DFT results

According to HSE06, SrPdAl$_{2}$ (space group P2$_{1}$/m, monoclinic) has a cell volume V (Z = 2) of 180.2 Å³ and a volume per atom of 22.53 Å³.

According to PBEsol, NbZrN$_{2}$ (space group P4/nmm, tetragonal) has a unit-cell volume of 89.20 Å³ and a number of formula units Z of 2.

According to r2SCAN, TaNb$_{3}$AsBi$_{3}$ (space group Pmm2, orthorhombic) has a unit cell volume (8 atoms) of 173.3 Å³ and a volume per atom of 21.67 Å³.

According to r2SCAN, Cu$_{2}$Au$_{4}$O$_{3}$ (space group P$\bar{4}$m2, tetragonal) has a unit cell volume (9 atoms) of 123.2 Å³.

According to r2SCAN+U, NaFe11O16 (space group P1) has a conventional cell volume of 303.0 Å³ and a number of formula units Z of 1.

At the vdW-DF-C09 level, HfSeS (space group P$\bar{3}$m1, trigonal) shows a unit cell volume (6 atoms) of 138.2 Å³ and a volume per atom of 23.04 Å³.

At the r2SCAN level, VNi$_{14}$Cu (space group P4/mmm, tetragonal) shows a volume of the unit cell (16 atoms) of 170.7 Å³ and a volume per atom of 10.67 Å³.

At the PBE level, B2NP (space group R3m) shows a unit cell volume (hexagonal axes, Z = 3) of 106.4 Å³ and a volume per atom of 8.863 Å³.

According to r2SCAN+rVV10, ScAlRh$_{2}$ (space group P4/mmm, tetragonal) has a conventional cell volume of 58.98 Å³ and a number of formula units Z of 1.

According to r2SCAN, B2 NiSi has a conventional cell volume of 21.94 Å³ and a number of atoms in the cell of 2.

According to PBEsol, ScHf$_{4}$N$_{4}$ (space group I4/m, tetragonal) has a conventional cell volume of 228.0 Å³, a number of formula units Z of 2 and a volume per atom of 12.67 Å³.

According to r2SCAN, rock-salt TiN (space group Fm-3m) has a cell volume V of 76.18 Å³ and a number of formula units Z of 4.